First-principles data

When the Mössbauer signal from 119Sn nuclei in BiMnSn2Te5 (P21, monoclinic) is calculated with r2SCAN+rVV10, the average isomer shift relative to CaSnO3 or SnO2 is 3.38 mm/s.

When the Mössbauer signal from 119Sn nuclei in Mn2Sn3O8 (C2/m, monoclinic) is calculated with r2SCAN, the average isomer shift relative to CaSnO3 or SnO2 is 0.24 mm/s.

We ran r2SCAN on the Mössbauer signal from 119Sn nuclei in ScNb6Sn5 (R-3m, rhombohedral) and found that its average isomer shift relative to CaSnO3 or SnO2 is 1.74 mm/s.